L21 GaMnCo₂ by r²SCAN -> unit cell volume (16 atoms) 184.5 Å³
CuAlTe2 (Pmn21) by WC -> volume of the unit cell (8 atoms) 220.9 Å³
rhombohedral Sr₂GeI₆ (R3̄m, No. 166) by r2SCAN+rVV10 -> volume of the unit cell (hexagonal axes) 1127 Å³, number of formula units Z 3
hexagonal Pt₂As (P6₃/mmc, No. 194) by r²SCAN -> unit cell volume 102.3 Å³, number of formula units Z 2
rhombohedral ordered In₀.₅Ga₀.₅Se₀.₅Te₀.₅ (R3m, No. 160) by PET-OMAD-S+D3(BJ) (machine-learned potential) -> cell volume V (hexagonal axes, 12 atoms) 331.2 Å³, volume per atom 27.60 Å³
orthorhombic WP by GGA-PBE -> unit cell volume (Z = 4) 117.7 Å³
Sr2MnTiO6 (Fm-3m) by r2SCAN+U -> cell volume (40 atoms) 456.8 Å³, volume per atom 11.42 Å³
tetragonal AlRh₂Sc₃ (P4/mmm, No. 123) by r²SCAN -> volume of the conventional unit cell 104.9 Å³, number of formula units Z 1
LaTi2Mn3 (P4/mmm) by GGA-PBEsol -> unit cell volume 93.94 Å³, number of atoms in the cell 6
hexagonal NbVC₂ (P6̄, No. 174) by GGA-PBEsol -> conventional cell volume (12 atoms) 132.5 Å³, volume per atom 11.04 Å³
Ti2CrFe (Fm-3m) by r²SCAN (remark: doubtful) -> volume of the conventional unit cell (Z = 4) 220.4 Å³
tetragonal PbBeSb₂ (I4̄2d, No. 122) by SCAN -> conventional cell volume (16 atoms) 461.0 Å³
rhombohedral Hf₂Mg₃ (R3̄m, No. 166) by r²SCAN -> cell volume V (hexagonal axes, 15 atoms) 339.8 Å³
orthorhombic SnF₄ (Ccce, No. 68) by r2SCAN+rVV10 -> cell volume (20 atoms) 232.0 Å³
SrIn4Bi2 (C2/m) by PET-OMAD-S (machine-learned potential) -> unit-cell volume 399.1 Å³, number of formula units Z 2
Pb3Si4 (R-3m) by PET-MAD-S 1.6 (machine-learned potential) -> unit cell volume (hexagonal axes) 1208 Å³, number of formula units Z 6